Simulation summary

Pt-Au-Bi compound PtAuBi4 (space group P2_1/c, no. 14) | r2SCAN+rVV10 | cell volume V 319.8 Å³ | number of atoms in the cell 12
Sn4SSe3 (space group Pm, no. 6) | DFT-LDA | unit cell volume 197.0 Å³ | number of formula units Z 1
BaAuSi3 (space group I4mm) | HISS+SOC | unit cell volume (10 atoms) 201.4 Å³
Pt-Ti-Al compound PtTiAl3 (space group P3m1, no. 156) | DFT-LDA | unit-cell volume 83.65 Å³ | number of atoms in the cell 5
B2 TiCu (space group Pm-3m, no. 221) | DFT (PBE) | volume of the unit cell (Z = 1) 29.43 Å³
α-silver gallate | DFT (PBEsol) | cell volume (hexagonal axes, 12 atoms) 142.9 Å³
Pb (space group Fm-3m) | r2SCAN+rVV10 | unit cell volume 121.8 Å³ | number of atoms in the cell 4 | volume per atom 30.46 Å³
cubic perovskite lanthanum gallium oxide | DFT (r2SCAN) | volume of the unit cell (Z = 1) 58.35 Å³
BaAg2SnS2Se2 (space group C2, no. 5) | DFT (PBEsol) | cell volume V (Z = 2) 411.2 Å³ | volume per atom 25.70 Å³
VB2O4 (space group C2/c, no. 15) | hybrid DFT (HSE06) | unit-cell volume (Z = 4) 222.9 Å³ | volume per atom 7.960 Å³
wurtzite AlSb (space group P63mc) | PBE+D4 | cell volume 116.5 Å³ | number of formula units Z 2
hafnium platinum silicide (HfPtSi) (space group P2_1/m, no. 11) | DFT (r2SCAN) | cell volume 288.7 Å³ | number of formula units Z 6 | volume per atom 16.04 Å³